Calculated properties

Calculations on La3Mo2O10 (P1) with r²SCAN+U and HSE06 yield a static dielectric constant of 24.
Calculations on PtGeS (Pca2₁) with r²SCAN yield a static dielectric constant of 21.
Calculations on ordered Y₂NBr₁.₅Cl₁.₅ (Cm) with r²SCAN yield a static dielectric constant of 8.
With r²SCAN+U and HSE06, we obtain for Mg₆FeO₈ (Fm3̄m) a static dielectric constant of 9.
Calculations on pyrochlore Cd₂Sb₂O₇ with r²SCAN (remark: doubtful: two programs disagree under PBEsol) yield a static dielectric constant of 13.
Calculations on BaTi2O5 (C2) with r²SCAN yield a static dielectric constant of 34. When BaTi2O5 (C2) is measured, the static permittivity is 42 (ceramic, at 10 GHz).
With r²SCAN and HSE06, we obtain for CuAl2O4 (I41/amd) a static dielectric constant of 32.
Calculations on MgAu₂(SO₄)₄ (Fdd2) with r²SCAN yield a static dielectric constant of 6.